Compound	Symmetry	Functional	Result
stannite copper cadmium tin selenide	-	r²SCAN	EFG V_zz (Cu) -0.51 ×10²¹ V/m²; η_Q(Cu) 0.00; size of the Cu NMR quadrupolar coupling C_Q 2.69 MHz; maximum copper nuclear quadrupole resonance (NQR) frequency 1.35 MHz; EFG V_zz (Cd) 0.70 ×10²¹ V/m²; η_Q(Cd) 0.00
As3LaZn3	Ama2	r²SCAN	average QTAIM atomic volume of La 21.9 Å3; average QTAIM atomic volume of Zn 16.0 Å3; average QTAIM atomic volume of As 28.8 Å3
AlFe3Ti2	P4/mmm	r²SCAN	size of the Al NMR quadrupolar coupling C_Q 3.77 MHz; maximum aluminum nuclear quadrupole resonance (NQR) frequency 1.13 MHz
InPdZn2	Cmcm	r²SCAN	size of the Zn NMR quadrupolar coupling C_Q 9.00 MHz; maximum zinc nuclear quadrupole resonance (NQR) frequency 2.70 MHz; EFG V_zz (In) -15.8 ×10²¹ V/m²; η_Q(In) 0.32; size of the In NMR quadrupolar coupling C_Q 295 MHz; maximum indium nuclear quadrupole resonance (NQR) frequency 48.7 MHz
Lu5Ni2Pb	I4/mcm	r²SCAN	atomic volume 23.0 Å3/atom
manganese germanium phosphide chalcopyrite	-	r²SCAN0	computed electronic band gap 2.90 eV
AuPtRhZr	Pmmm	r²SCAN	bulk modulus 215 GPa
MgTi2Zr3	P4/mmm	r²SCAN	Zr–Ti nearest-neighbor distance 2.99 Å; shortest Mg–Mg bond length 3.05 Å; shortest Zr–Zr bond length 3.05 Å